Calculated properties

At the r2SCAN+rVV10 level, C₁₄H₁₇NO₃ (space group Cc) shows a volume of the conventional unit cell of 1232 Å³, a number of atoms in the cell of 140 and a volume per atom of 8.800 Å³.
According to r2SCAN, NiInAlBr₆ (space group P2₁/m) has a volume of the conventional unit cell of 630.7 Å³ and a number of atoms in the cell of 18.
According to PET-OMat-S (machine-learned potential), NbMoAs₄ (space group P2/m) has a volume of the conventional unit cell (12 atoms) of 214.4 Å³.
According to PBE, PbSO₄ (space group Pmn2₁) has a volume of the conventional unit cell (12 atoms) of 189.8 Å³.
At the r2SCAN level, Sc₄C₂SI (space group R3̄m) shows a volume of the conventional unit cell (hexagonal axes, Z = 3) of 410.2 Å³.
According to PBE+D3(BJ), WMo₂S₆ (space group Cm) has a volume of the conventional unit cell (Z = 2) of 310.3 Å³.
According to PET-MAD-S 1.6+D3(BJ) (machine-learned potential), RuP₃ (space group P1̄) has a volume of the conventional unit cell (16 atoms) of 242.1 Å³.
At the rev-vdW-DF2 level, TiIr4Ge3 (space group I4/mmm) shows a volume of the conventional unit cell (16 atoms) of 240.3 Å³ and a volume per atom of 15.02 Å³.
According to PBEsol, MgCu₃O₄ (space group P3m1) has a volume of the conventional unit cell of 90.28 Å³, a number of formula units Z of 1 and a volume per atom of 11.28 Å³.
According to SOGGA, Y₂AuAg (space group Amm2) has a volume of the conventional unit cell (8 atoms) of 184.9 Å³.
According to GFN1-xTB (tight binding), β-Sn (space group I4₁/amd) has a volume of the conventional unit cell (4 atoms) of 88.92 Å³ and a volume per atom of 22.23 Å³.
At the r2SCAN level, YCu4Al2 (space group Cmmm) shows a volume of the conventional unit cell (14 atoms) of 220.1 Å³.
According to r2SCAN, AgAu4SbSn2 (space group Pmm2) has a volume of the conventional unit cell (8 atoms) of 179.9 Å³.
At the GFN1-xTB (tight binding) level, SiGe (space group P6₃mc) shows a volume of the conventional unit cell of 184.4 Å³ and a number of formula units Z of 4.
According to PBEsol, La₂Ru₃Co (space group R3̄m) has a volume of the conventional unit cell (hexagonal axes, Z = 3) of 317.1 Å³.
According to r2SCAN, NdPd₃Si₂ (space group C2/m) has a volume of the conventional unit cell (36 atoms) of 619.6 Å³.
According to r2SCAN+rVV10, Tl₂PdI₂Cl₂ (space group Pmm2) has a volume of the conventional unit cell (Z = 1) of 240.7 Å³ and a volume per atom of 34.38 Å³.
At the SOGGA level, MnNi5Ga4 (space group P4/mmm) shows a volume of the conventional unit cell (Z = 1) of 117.4 Å³.
At the MS1 level, YCuS₂ (space group P4̄2₁m) shows a volume of the conventional unit cell of 165.8 Å³, a number of formula units Z of 2 and a volume per atom of 20.73 Å³.
At the r2SCAN+U level, KAgPuCl5 (space group C2/c) shows a volume of the conventional unit cell (Z = 4) of 1011 Å³.
At the MACE-MPA-0 (machine-learned potential) level, CaSn2Bi2 (space group P63/mmc) shows a volume of the conventional unit cell (Z = 2) of 379.5 Å³.
At the LDA level, AuSe (space group C2/m) shows a volume of the conventional unit cell (Z = 4) of 168.1 Å³ and a volume per atom of 21.01 Å³.
According to r2SCAN, LuVN₂ (space group P6₃/mmc) has a volume of the conventional unit cell (8 atoms) of 84.63 Å³.
According to PBE, half-Heusler TiNiSn (space group F-43m) has a volume of the conventional unit cell of 209.8 Å³ and a number of formula units Z of 4.
According to HSE06, SrLaPt₂Sb₂ (space group P3̄m1) has a volume of the conventional unit cell (6 atoms) of 157.8 Å³.
At the HSE06 level, Ni2CuIn5 (space group Imm2) shows a volume of the conventional unit cell of 317.8 Å³, a number of formula units Z of 2 and a volume per atom of 19.86 Å³.
At the r2SCAN level, La₃Nb₂Ge₂ (space group Pbcm) shows a volume of the conventional unit cell (Z = 4) of 722.7 Å³ and a volume per atom of 25.81 Å³.
At the r2SCAN level, CrFe₂C (space group Pnma) shows a volume of the conventional unit cell of 157.4 Å³, a number of atoms in the cell of 16 and a volume per atom of 9.840 Å³.
At the PBEsol level, ZrTaV₂N₄ (space group R3̄m) shows a volume of the conventional unit cell (hexagonal axes) of 236.0 Å³ and a number of formula units Z of 3.
At the PBE+D3(BJ) level, TaPtS₄ (space group P2/m) shows a volume of the conventional unit cell of 114.6 Å³ and a number of atoms in the cell of 6.
At the HSEsol level, W₄MoC₅ (space group Amm2) shows a volume of the conventional unit cell of 202.3 Å³ and a number of formula units Z of 2.
At the r2SCAN level, Mg2NiSn (space group F-43m) shows a volume of the conventional unit cell of 276.2 Å³ and a number of formula units Z of 4.